First-principles data

With LDA, we obtain for the (100) surface of YRhBi2 in P4/nmm (11.3 Å film) an E_vac − EF of 4.20 eV.

Calculations on the (213) facet of tetragonal Ga2FeMn in I4/mmm, tetragonal with r²SCAN yield an E_vac − EF of 4.36 eV.

With GAM, we obtain for N substituting for Se (site 4 of 5) in a sheet of Pt4S3Se5 (10% N) (remark: doubtful) an E_vac − EF of 5.12 eV.

Calculations on the (10-10) facet of trigonal In2Au2CaBa in P-3m1, trigonal (top layer half a plane of BaCa, then AuIn) with r²SCAN yield an E_vac − EF of 2.81 eV.

Calculations on the (11-20) facet of rhombohedral NiCo2Fe in R3m, rhombohedral (4.9 Å thick layer) with BLYP yield an E_vac − EF of 3.57 eV.

Calculations on the (110) facet of Cr3Si-type V3Ge (top layer V, then V and V) with r²SCAN yield an E_vac − EF of 3.73 eV.

Calculations on a film, in (001) orientation, of Pt4YGe (film thickness ~14 Å, plane indexed on the ordered lattice, Sc replacing the outermost Y atoms) with GGA-PBEsol yield an E_vac − EF of 4.34 eV.

With r²SCAN, we obtain for the (10-11) facet of hexagonal PdIrMg4Si2 in P-6m2, hexagonal (top layer half a plane of Mg, then Mg, MgSi and Ir) an E_vac − EF of 3.40 eV.

With GGA-PBEsol, we obtain for the (100) surface of CoAlGe in P4/nmm (11.7 Å film) (remark: doubtful: the differences between the cells may be largely numerical noise or rounding) an E_vac − EF of 4.76 eV.

Calculations on the (100) surface of CsCuF3 in P4/mbm (12.9 Å film) with EV93 (remark: doubtful) yield an E_vac − EF of 4.99 eV.

With LDA, we obtain for the (10-10) facet of trigonal Ag7Pd2 in P-31m, trigonal (8.5 Å thick layer) an E_vac − EF of 4.44 eV.

Calculations on the (103) facet of tetragonal Bi2MgSr in I4/mmm, tetragonal with r²SCAN yield an E_vac − EF of 3.16 eV.

With r²SCAN, we obtain for the (201) facet of tetragonal CdPt in P4/mmm, tetragonal an E_vac − EF of 4.33 eV.

With r²SCAN, we obtain for the (001) facet of orthorhombic Ga2Co3Ge2 in Immm, orthorhombic (top layer Ga, then Co) an E_vac − EF of 4.24 eV.

Calculations on the (100) surface of ThP in Fm-3m with r²SCAN yield an E_vac − EF of 2.92 eV.

With r²SCAN, we obtain for the (111) facet of tetragonal IrMn3 in I4/mmm, tetragonal an E_vac − EF of 4.26 eV.

Calculations on the (0001) surface of PuRu3B2 in P6/mmm (ending in half a plane of PuB2 over 3 Ru) with r²SCAN yield an E_vac − EF of 3.69 eV.

Calculations on the (110) surface of HfRhCuZn in F-43m (10.9 Å film) with r2SCAN+SOC yield an E_vac − EF of 4.26 eV.

Calculations on a film, in (010) orientation, of Pt3FeV2 (thickness ≈ 11 Å, indexed as {110} in the underlying tetragonal cell, Ni substituted for the outermost Pt) with GGA-PBEsol (remark: doubtful) yield an E_vac − EF of 4.21 eV.

Calculations on the (001) facet of monoclinic AlCu3 in C2/m, monoclinic with r²SCAN yield an E_vac − EF of 4.63 eV.

With r²SCAN, we obtain for the (111) facet of L12 AuCu3 (top layer AuCu3, then AuCu3) an E_vac − EF of 4.89 eV.

Calculations on the (116) facet of tetragonal Pd7YAs2 in I4/mmm, tetragonal with r²SCAN yield an E_vac − EF of 4.56 eV.

Calculations on the (101) surface of La8SnBi5 in I-4 (ending in Bi over La, Bi and 2 La) with r2SCAN+rVV10 yield an E_vac − EF of 3.58 eV.

Calculations on the (10-10) facet of hexagonal Bi2MnEr6 in P-62m, hexagonal (top layer Er, then Bi) with r2SCAN+rVV10 yield an E_vac − EF of 3.42 eV.